{"compound": "monoclinic GePS", "space_group": "C2, monoclinic", "method": "r2SCAN+rVV10", "largest principal effective mass of holes [m₀]": 3.90, "vertical energy spacing from the valence band edge to the next band below [eV]": 0.74, "closest approach in energy of the next band to the lowest conduction band in the vicinity of the CBM [eV]": 0.58, "minimum energy spacing between the highest and second-highest valence bands near the band edge [eV]": 0.26, "hole effective mass averaged in the layer plane [m₀]": 1.59}
{"compound": "W3Ru", "space_group": "Pm-3m", "method": "LDA", "density of states within about 0.2 eV of the Fermi energy [states/eV per atom]": 0.946, "mean Fermi speed [10⁵ m/s]": 6.069}
{"compound": "Nb2WCN2", "space_group": "P3m1", "method": "r²SCAN", "bulk modulus [GPa]": 347}
{"compound": "orthorhombic BaSr3H4I4", "space_group": "Pmm2, orthorhombic", "method": "r2SCAN+rVV10", "pressure coefficient of the mean refractive index [10⁻³ per GPa]": 43.14, "stress-optical constant C_max [per TPa]": 26.45}
{"compound": "BaV2O6", "space_group": "P-31m", "system": "(10-11) surface", "method": "DD-RSH-CAM, with the vacuum from r2SCAN+rVV10", "surface IP (DD-RSH-CAM) [eV]": 8.36, "surface electron affinity χ calculated with DD-RSH-CAM [eV]": 4.46}
{"compound": "monoclinic PtPdSe4", "space_group": "P2_1/c, monoclinic", "system": "uniaxial strain ∥ [001]: +2%, transverse dimensions constant", "method": "SCAN", "theoretical lowest direct band-gap energy E_dir [eV]": 0.619}
{"compound": "hexagonal close-packed Zn", "system": "(0001) in-plane biaxial strain of +2.4%, no out-of-plane cell relaxation", "method": "PBEsol+D3(BJ)", "remark": "doubtful: the average over energy may be far from the value at the Fermi level itself, and can even change the other way", "density of states within about 0.2 eV of the Fermi energy [states/eV per atom]": 0.219}
{"compound": "tetragonal ZrVB2", "space_group": "P4/mmm, tetragonal", "method": "LDA", "formation enthalpy [eV/atom]": -0.2}